Simulation summary

PtMo2Mg (space group F-43m, #216); r2SCAN meta-GGA; conventional cell volume (Z = 4): 249.9 Å³